First-principles data

Task: estimate the r²SCAN+rVV10 result for PtS2F2 in C2/m, No. 12 (at 3 GPa).
Answer: maximum distance from Pt to its first-shell neighbors 2.019 angstrom and relative volume variation -8.967 %